Calculated properties

We ran r2SCAN with spin–orbit coupling on electrons in HfPtGe [Pnma] (remark: The undoped crystal's own electrons and holes change the coefficient by 10 μV/K or more up to 10²⁰ per cm³ at 300 K, up to 10²⁰ at 600 K and up to 10²¹ at 900 K, and the second set's often at heavier doping and lower temperature too. Those values hang on the overlap, and on giving electrons and holes the same relaxation time. HSE06 gives these bands no gap) and found that its Seebeck coefficient S at T = 600 K and doping concentration 1e+18 cm⁻³ is -18 μV K⁻¹, its Seebeck coefficient S at T = 600 K and doping concentration 1e+19 cm⁻³ is -20 μV K⁻¹, its Seebeck coefficient S at T = 600 K and doping concentration 1e+20 cm⁻³ is -42 μV K⁻¹ and its Seebeck coefficient S at T = 600 K and doping concentration 1e+21 cm⁻³ is -54 μV K⁻¹.
When the Be2ZnSe3(010) surface [Cc] (11.3 Å thick film) is calculated with BEEF-vdW (remark: doubtful: it includes the strain energy of another functional's geometry), the surface energy σ is 0.5 J/m2.
When AlBS3 [Cmc2_1] is calculated with r2SCAN+rVV10, the m_e* along a is 0.18 m₀, the electron m* (∥ b) is 2.5 m₀ and the electron effective mass along the c axis is 2.6 m₀.
When Bi2NiO6 [Pnnm] is calculated with r2SCAN+U, the averaged Bi self-IFC is 381 N/m, the averaged Ni self-IFC is 226 N/m and the averaged O self-IFC is 173 N/m.
We ran r2SCAN meta-GGA on BaAu4In4 [P4_2/nmc] and found that its lightness in the CIE L*a*b* color space is 85, its a* is -2, its b* is 1 and its CIELAB chroma C* is 2.
We ran r2SCAN+U on CaLaFeVO6 [Pc] and found that its formation energy from the elements is -2.9 eV/atom.
We ran DFT (PBEsol) on CaMg3Rh4N4 [I-42m] and found that its formation energy from the elements is -0.3 eV/atom.
We ran r2SCAN+rVV10 on Cs2SeS [P21/c] and found that its m_h at 17° to [100] is 2.6 m₀, its m_h* (17° from c*) is 5.7 m₀ and its hole effective mass along [010] is 9.9 m₀.
When Rb4CrBr6 [P4/mnc] is calculated with r2SCAN+U+rVV10, the abs(C_Q) for Cr is 27.0 MHz and the maximum chromium nuclear quadrupole resonance (NQR) frequency is 13.5 MHz.
We ran OFR2 on TiCuAl2 [R3m] and found that its average DOS within approximately ±0.2 eV of the Fermi level is 0.402 states/eV per atom.
When HfO2–ZrO2 glass (90 mol% HfO2, 10 mol% ZrO2) is calculated with r2SCAN+rVV10 (remark: a learned potential made the glass; this method failed its lab check; its conductivities tend to be low), the Allen-Feldman thermal conductivity at 100 K is 0.425 W/(m K), the Allen-Feldman thermal conductivity at 150 K is 0.592 W/(m K), the Allen-Feldman thermal conductivity at 200 K is 0.721 W/(m K), the Allen-Feldman thermal conductivity at 250 K is 0.815 W/(m K), the Allen-Feldman thermal conductivity at 400 K is 0.968 W/(m K) and the Allen-Feldman thermal conductivity at 500 K is 1.02 W/(m K).
We ran HSE06+BSE on Hf2TiGeO8 [Cmm2] and found that its lowest direct exciton binding energy is 0.645 eV and its index of refraction at 589 nm (excitons included) is 2.204.
When Ti3Se2 [I4/mmm] is calculated with rVV10, the average DOS within approximately ±0.4 eV of the Fermi level is 0.664 states/eV per atom and the maximum zone-centre phonon frequency ω_max of the modelled cell is 312.5 cm-1.
When interstitial H in RbH2PO2 [Pnma] (in equilibrium with the phases into which the crystal would decompose) is calculated with r2SCAN with HSE06 band edges, the formation energy for E_F in the middle of the band gap is 0.84 eV.
When Mg6Ag5Zn [P2/m] is calculated with r2SCAN meta-GGA, the electronic density of states at the Fermi level N(E_F) is 0.26 per eV per atom.
We ran r2SCAN meta-GGA on Mg2Ni3Ga [R-3m] and found that its real dielectric function ε_1(633 nm) is -10 and its ε_2 at 633 nm is 14.
When HgI3 [C2] is calculated with r2SCAN+rVV10, the C11 is 26.0 GPa, the C12 is 5.4 GPa, the C13 is 7.2 GPa, the C22 is 22.5 GPa, the C23 is 8.6 GPa and the C33 is 13.2 GPa.
We ran HSE06 hybrid DFT on MgPd2Zn [P4/mmm] (P4/mmm order with 33% unlike pairs) (remark: doubtful: it includes the strain energy of another functional's geometry) and found that its ΔE vs. Fm-3m order is 8.527 meV/atom.
When ScZrSi2 [Amm2] is calculated with r2SCAN meta-GGA, the abs(C_Q) for Zr is 6.33 MHz and the maximum zirconium nuclear quadrupole resonance (NQR) frequency is 1.89 MHz.
When KAuS5 [Ibam] is calculated with HSE06 hybrid DFT, the computed E_g (direct) is 2.72 eV, the computed E_g (with SOC) is 2.56 eV and the computed min. direct gap (incl. SOC) is 2.66 eV.
When CuNiGe3O8 [Cm] (biaxially strained by -2.25% in the (100) plane) is calculated with PBEsol+U, the computed bandgap energy is 1.8 eV.
When W2Mo2Se3Te5 [Cm] (at 2 GPa) is calculated with rev-vdW-DF2, the hole eff. mass (directional harmonic avg.) is 1.277 m₀.
We ran HSE06 hybrid DFT on Pd2InAl [P6_3/mmc] (remark: doubtful: it includes the strain energy of another functional's geometry) and found that its energy relative to the P4/mmm phase is 58.98 meV/atom.
We ran r2SCAN with HSE06 band edges on the ZrRuSi–GaN(0001) interface (remark: this method failed its lab check) and found that its barrier height Φ_Bn is 1.35 eV and its barrier height Φ_Bp is 1.80 eV.